{"formula": "CuFO2Sr2", "sg": "#166", "xc": "DFT (r2SCAN)", "E above hull [meV per atom]": 92, "cohesive energy per atom [eV/atom]": 4.96, "D_calc [g cm⁻³]": 4.39}
{"formula": "B3O6Tl", "sg": "#5", "xc": "DFT (r2SCAN)", "E above hull [meV per atom]": 30, "cohesive energy per atom [eV/atom]": 5.86, "D_calc [g cm⁻³]": 4.41, "ΔHf (incl. SOC) [eV/atom]": -2.082}
{"formula": "Cr3O5Rb", "sg": "#12", "xc": "r2SCAN+U", "E above hull [meV per atom]": 0.0, "D_calc [g cm⁻³]": 5.06}
{"formula": "CaF2", "sg": "#136", "xc": "DFT (r2SCAN)", "E above hull [meV per atom]": 83, "cohesive energy per atom [eV/atom]": 5.44, "D_calc [g cm⁻³]": 2.73, "measured": "CaF2 (Fm-3m): cohesive energy 370.6 kcal/mol, density 3.18 g/cm³ (natural)"}